Computed values

| compound | symmetry | functional | result |
|---|---|---|---|
| LiInTeS | Cc | r2SCAN+rVV10 | mean Bader basin volume (Li) 3.9 Å³; mean Bader basin volume (In) 21.6 Å³; mean Bader basin volume (Te) 47.4 Å³; mean Bader basin volume (S) 35.8 Å³ |
| tetragonal Ni12GeSb3 | #123 | r²SCAN | mean Bader basin volume (Ni) 11.2 Å³; mean Bader basin volume (Ge) 12.8 Å³; mean Bader basin volume (Sb) 16.1 Å³ |
| orthorhombic Nb5Ru6Ge | #71 | r²SCAN | mean Bader basin volume (Nb) 13.1 Å³; mean Bader basin volume (Ru) 17.6 Å³; mean Bader basin volume (Ge) 13.4 Å³ |
| tetragonal Y2Ir4Ga3Sn | #115 | r²SCAN | mean Bader basin volume (Y) 15.5 Å³; mean Bader basin volume (Ir) 24.4 Å³; mean Bader basin volume (Ga) 13.5 Å³; mean Bader basin volume (Sn) 18.2 Å³ |
| orthorhombic Ba3MgSi2 | #72 | r²SCAN | mean Bader basin volume (Ba) 32.9 Å³; mean Bader basin volume (Mg) 8.7 Å³; mean Bader basin volume (Si) 50.6 Å³ |
| Mn2Fe3W(PO4)6 | R3 | r2SCAN+U | mean Bader basin volume (Mn) 11.6 Å³; mean Bader basin volume (Fe) 7.5 Å³; mean Bader basin volume (W) 9.7 Å³; mean Bader basin volume (P) 2.8 Å³; mean Bader basin volume (O) 15.4 Å³ |
| monoclinic Ca8CuGa2 | #12 | r²SCAN | mean Bader basin volume (Ca) 19.3 Å³; mean Bader basin volume (Cu) 63.6 Å³; mean Bader basin volume (Ga) 59.1 Å³ |
| rhombohedral K2RuTe3O12 | #166 | r²SCAN | mean Bader basin volume (K) 22.5 Å³; mean Bader basin volume (Ru) 10.6 Å³; mean Bader basin volume (Te) 8.5 Å³; mean Bader basin volume (O) 14.6 Å³ |
| tetragonal Re4Ge7 | #116 | r²SCAN | mean Bader basin volume (Re) 16.9 Å³; mean Bader basin volume (Ge) 14.3 Å³ |
| tetragonal hafnium silicon telluride | #129 | r2SCAN+rVV10 | mean Bader basin volume (Hf) 14.3 Å³; mean Bader basin volume (Si) 18.5 Å³; mean Bader basin volume (Te) 33.7 Å³ |
| tetragonal BaLa2MgRu | #123 | r²SCAN | mean Bader basin volume (Ba) 37.3 Å³; mean Bader basin volume (La) 32.9 Å³; mean Bader basin volume (Mg) 18.3 Å³; mean Bader basin volume (Ru) 46.9 Å³ |
| rhombohedral Ti4NbC3N2 | #166 | r²SCAN | mean Bader basin volume (Ti) 7.8 Å³; mean Bader basin volume (Nb) 10.6 Å³; mean Bader basin volume (C) 11.9 Å³; mean Bader basin volume (N) 11.8 Å³ |
| MgSnP | C2/m | r2SCAN+rVV10 | mean Bader basin volume (Mg) 7.3 Å³; mean Bader basin volume (Sn) 29.2 Å³; mean Bader basin volume (P) 41.7 Å³ |
| orthorhombic CaCr6Ge6 | #38 | r²SCAN | mean Bader basin volume (Ca) 12.6 Å³; mean Bader basin volume (Cr) 12.4 Å³; mean Bader basin volume (Ge) 20.2 Å³ |
| tetragonal SrPd2GaGe | #129 | r²SCAN | mean Bader basin volume (Sr) 18.2 Å³; mean Bader basin volume (Pd) 22.2 Å³; mean Bader basin volume (Ga) 17.4 Å³; mean Bader basin volume (Ge) 19.0 Å³ |
| triclinic C10H16N4O7Zn | #2 | r2SCAN+rVV10 | mean Bader basin volume (N) 15.8 Å³; mean Bader basin volume (H) 3.6 Å³; mean Bader basin volume (Zn) 11.1 Å³; mean Bader basin volume (C) 8.7 Å³; mean Bader basin volume (O) 16.9 Å³ |
| HgBe2Br6 | C2/c | r2SCAN+rVV10 | mean Bader basin volume (Hg) 23.8 Å³; mean Bader basin volume (Be) 2.1 Å³; mean Bader basin volume (Br) 35.9 Å³ |
| orthorhombic YPtAl3 | #62 | r²SCAN | mean Bader basin volume (Y) 17.1 Å³; mean Bader basin volume (Pt) 37.4 Å³; mean Bader basin volume (Al) 13.3 Å³ |
| rhombohedral LaCuAu4Al2 | #166 | r²SCAN | mean Bader basin volume (La) 22.0 Å³; mean Bader basin volume (Cu) 11.0 Å³; mean Bader basin volume (Au) 25.4 Å³; mean Bader basin volume (Al) 8.5 Å³ |
| monoclinic Ba2Sr3Ga4 | #14 | r²SCAN | mean Bader basin volume (Ba) 35.2 Å³; mean Bader basin volume (Sr) 24.5 Å³; mean Bader basin volume (Ga) 45.7 Å³ |
| triclinic NaCeP2S6 | #2 | r²SCAN | mean Bader basin volume (Na) 10.6 Å³; mean Bader basin volume (Ce) 20.2 Å³; mean Bader basin volume (P) 10.7 Å³; mean Bader basin volume (S) 31.2 Å³ |
| rhombohedral Pb3I4Br2 | #166 | r2SCAN+rVV10 | mean Bader basin volume (Pb) 26.4 Å³; mean Bader basin volume (I) 49.2 Å³; mean Bader basin volume (Br) 40.0 Å³ |
| orthorhombic Ba4AuS3 | #47 | r2SCAN+rVV10 | mean Bader basin volume (Ba) 28.2 Å³; mean Bader basin volume (Au) 42.1 Å³; mean Bader basin volume (S) 37.6 Å³ |
| ordered Hf0.5Zr0.5O2 | #88 | r²SCAN | mean Bader basin volume (Hf) 9.8 Å³; mean Bader basin volume (Zr) 9.8 Å³; mean Bader basin volume (O) 11.9 Å³ |
| orthorhombic Ta2VSi6 | #21 | r²SCAN | mean Bader basin volume (Ta) 13.7 Å³; mean Bader basin volume (V) 10.1 Å³; mean Bader basin volume (Si) 14.5 Å³ |
| Li3CmTe3 | R-3 | r2SCAN+rVV10 | mean Bader basin volume (Li) 4.0 Å³; mean Bader basin volume (Cm) 22.0 Å³; mean Bader basin volume (Te) 53.7 Å³ |
| Y2IrZn | Fm-3m | r²SCAN | mean Bader basin volume (Y) 15.2 Å³; mean Bader basin volume (Ir) 32.0 Å³; mean Bader basin volume (Zn) 21.3 Å³ |
| C14H36Cd2Cl8N6 | P-1 | r2SCAN+rVV10 | mean Bader basin volume (N) 9.8 Å³; mean Bader basin volume (H) 5.3 Å³; mean Bader basin volume (Cd) 19.5 Å³; mean Bader basin volume (C) 7.6 Å³; mean Bader basin volume (Cl) 33.2 Å³ |
| Co(VO)2(PO4)2·4H2O | P-1 | r2SCAN+U | mean Bader basin volume (Co) 9.1 Å³; mean Bader basin volume (V) 8.1 Å³; mean Bader basin volume (H) 1.7 Å³; mean Bader basin volume (P) 2.7 Å³; mean Bader basin volume (O) 15.4 Å³ |
| dhcp samarium | - | r²SCAN | mean Bader basin volume (Sm) 33.8 Å³ |
| triclinic C14H12O3 | #2 | r2SCAN+rVV10 | mean Bader basin volume (C) 10.4 Å³; mean Bader basin volume (H) 6.3 Å³; mean Bader basin volume (O) 15.4 Å³ |
| tetragonal RhIrPt2 | #119 | r²SCAN | mean Bader basin volume (Rh) 13.1 Å³; mean Bader basin volume (Ir) 15.0 Å³; mean Bader basin volume (Pt) 15.1 Å³ |